Calculated properties

Q: What does HSE06 give for tetragonal BaZn2InSn (I-4m2, tetragonal)?
A: The lowest optical-branch frequency at the BZ center (negative for an imaginary mode) is 74.80 1/cm.

Q: What does HSE06 give for 4H-Ag (P63/mmc) (+1.2% uniaxial strain along [11-20])?
A: The lowest optical-branch frequency at the BZ center (negative for an imaginary mode) is 43.16 1/cm.

Task: estimate the PBEsol result for rhombohedral MgLaAg2 (R-3m, rhombohedral).
Answer: lowest optical-branch frequency at the BZ center (negative for an imaginary mode) 86.77 1/cm, 300 K lattice-scattering resistivity in the basal plane 21.40 μΩ·cm, c-axis resistivity due to electron-phonon scattering at 300 K 48.62 μΩ·cm, λe-ph 0.516 and electronic mean free path at T = 300 K 4.766 nm

Task: estimate the PBEsol result for trigonal TaCrSiC3 (P3m1, trigonal) (lattice fixed to that of TaMoSiC3).
Answer: lowest optical-branch frequency at the BZ center (negative for an imaginary mode) 88.05 1/cm

Task: estimate the MACE-MPA-0 (machine-learned potential) result for Rb2KTlBr4 (P2/m).
Answer: lowest optical-branch frequency at the BZ center (negative for an imaginary mode) 23.59 1/cm

Q: What does PBEsol give for rhombohedral La6IrO12 (R-3, rhombohedral) (+2.4% [0001] uniaxial strain, lateral dimensions fixed)?
A: The lowest optical-branch frequency at the BZ center (negative for an imaginary mode) is 81.88 1/cm.

Q: What does PBEsol give for monoclinic Nb4Ni (C2/m, monoclinic) (lattice fixed to that of Nb4Pd)?
A: The lowest optical-branch frequency at the BZ center (negative for an imaginary mode) is 93.89 1/cm.

Task: estimate the PBEsol result for tetragonal La3Ga2 (I4/mmm, tetragonal) (+3% (001) biaxial strain, out-of-plane dimension fixed).
Answer: lowest optical-branch frequency at the BZ center (negative for an imaginary mode) 43.20 1/cm

Task: estimate the PBEsol result for rhombohedral Sn3Ge4 (R-3m, rhombohedral) (remark: metallic, and in good metals electrons carry most of the heat; the lattice part leaves out scattering by electrons, so may be too high).
Answer: lowest optical-branch frequency at the BZ center (negative for an imaginary mode) 25.46 1/cm, κl,avg (300 K) 16.82 W/m-K, κL perpendicular to c at 300 K 18.23 W/m-K, lattice thermal conductivity parallel to c (300 K) 13.99 W/m-K and isotropic average of the lattice thermal conductivity tensor at 300 K in the absence of isotopic disorder 18.00 W/m-K

Q: What does PET-OMat-S (machine-learned potential) give for tetragonal Cu4MnTe4 (I-42m, tetragonal)?
A: The lowest optical-branch frequency at the BZ center (negative for an imaginary mode) is 54.34 1/cm.

Task: estimate the r2SCAN result for InGa2AsSb2 (P3m1) (-3% biaxial strain in the (10-10) plane).
Answer: lowest optical-branch frequency at the BZ center (negative for an imaginary mode) 31.94 1/cm

Task: estimate the PBEsol result for monoclinic CrTa4NbSi6 (P2/m, monoclinic).
Answer: lowest optical-branch frequency at the BZ center (negative for an imaginary mode) -102.7 1/cm

Q: What does PBEsol give for Ba4SrZn5 (P4/mmm)?
A: The lowest optical-branch frequency at the BZ center (negative for an imaginary mode) is 31.41 1/cm.

Q: What does HSE06 give for LiSrCuF6 (P312) (+2.25% uniaxial strain along [1-100])?
A: The lowest optical-branch frequency at the BZ center (negative for an imaginary mode) is 91.24 1/cm.

Task: estimate the r2SCAN result for tetragonal BeZnSi2Bi4 (I-4, tetragonal).
Answer: lowest optical-branch frequency at the BZ center (negative for an imaginary mode) 46.52 1/cm

Task: estimate the PBEsol result for Na3CrMo2O6 (C2/m) (remark: not the ground state).
Answer: lowest optical-branch frequency at the BZ center (negative for an imaginary mode) 111.6 1/cm

Task: estimate the r2SCAN result for tetragonal AlB2N2P (I-4m2, tetragonal) (-1.5% [110] uniaxial strain).
Answer: lowest optical-branch frequency at the BZ center (negative for an imaginary mode) 285.0 1/cm, κl,avg (300 K) 52.34 W/m-K, κL perpendicular to c at 300 K 59.59 W/m-K and isotropic average of the lattice thermal conductivity tensor at 300 K in the absence of isotopic disorder 53.94 W/m-K

Q: What does SevenNet-0 (machine-learned potential) give for rhombohedral BaCuZnAl (R3m, rhombohedral)?
A: The lowest optical-branch frequency at the BZ center (negative for an imaginary mode) is 60.38 1/cm.

Q: What does PET-OMat-S (machine-learned potential) give for monoclinic PtPdCd (C2/m, monoclinic)?
A: The lowest optical-branch frequency at the BZ center (negative for an imaginary mode) is 79.97 1/cm.

Q: What does PBEsol give for cubic MgTiZn2 (Fm-3m, cubic)?
A: The lowest optical-branch frequency at the BZ center (negative for an imaginary mode) is 140.6 1/cm and the electronic mean free path at T = 300 K is 11.16 nm.

Task: estimate the PET-OMAD-S+D3(BJ) (machine-learned potential) result for trigonal KSbS2 (P-3m1, trigonal).
Answer: lowest optical-branch frequency at the BZ center (negative for an imaginary mode) 60.87 1/cm

Task: estimate the PBEsol result for tetragonal BaZnAl3 (I4mm, tetragonal).
Answer: lowest optical-branch frequency at the BZ center (negative for an imaginary mode) 103.4 1/cm

Q: What does MACE-MPA-0 (machine-learned potential) give for monoclinic Li2In2STe3 (C2, monoclinic)?
A: The lowest optical-branch frequency at the BZ center (negative for an imaginary mode) is 52.80 1/cm.

Q: What does PET-OMAD-S (machine-learned potential) give for orthorhombic palladium diantimonide (Pnnm, orthorhombic)?
A: The lowest optical-branch frequency at the BZ center (negative for an imaginary mode) is 66.54 1/cm.